Within DFT-LDA, orthorhombic GePt₃S₄ (Pmmm, No. 47) is found to have a cell volume of 150.2 Å³ and a number of atoms in the cell of 8.
Within r²SCAN, α-CsSnI3 (Pm-3m) is found to have a cell volume (Z = 1) of 243.4 Å³.
rhombohedral Mg₃WO₆ (magnesium tungsten oxide) (R3, No. 146) was studied in HSE, where its cell volume (hexagonal axes) equals 314.7 Å³ and its number of atoms in the cell equals 30.
Nb4Rh4Bi3Sb (P-43m) was studied in PET-OMat-S (machine-learned potential), where its cell volume (12 atoms) equals 254.1 Å³.
Within r²SCAN, orthorhombic Ga₄Al₃N₂As₅ (Imm2, No. 44) is found to have a cell volume (28 atoms) of 528.3 Å³ and a volume per atom of 18.87 Å³.
Within r²SCAN, trigonal RbHo₃Al₁₀C₁₀ (rubidium holmium aluminum carbide) (P3̄m1, No. 164) is found to have a cell volume of 315.1 Å³ and a number of formula units Z of 1.
Within MACE-MPA-0 (machine-learned potential), cubic Ba₂CoZnSe₆ (barium cobalt zinc selenide) (Fm3̄m, No. 225) is found to have a cell volume (Z = 4) of 999.6 Å³.
rhombohedral In₄AlP₃As₂ (R3m, No. 160) was studied in GGA-PBEsol, where its cell volume (hexagonal axes) equals 761.8 Å³, its number of atoms in the cell equals 30 and its volume per atom equals 25.39 Å³.
Within CHGNet 0.3.0 (machine-learned potential), orthorhombic Ba₄AlFeNb₂O₁₂ (Amm2, No. 38) is found to have a cell volume (Z = 2) of 546.3 Å³ and a volume per atom of 13.66 Å³.
tetragonal intermetallic AgSn₂ (I4/mcm, No. 140) was studied in DFT-LDA, where its cell volume equals 268.0 Å³ and its number of formula units Z equals 4.
Within r²SCAN, orthorhombic intermetallic YCu₄Al (Cmmm, No. 65) is found to have a cell volume of 180.8 Å³ and a number of atoms in the cell of 12.
Within SevenNet-0 (machine-learned potential), orthorhombic BaSrHfZrO₆ (Pmmm, No. 47) is found to have a cell volume (10 atoms) of 148.0 Å³ and a volume per atom of 14.80 Å³.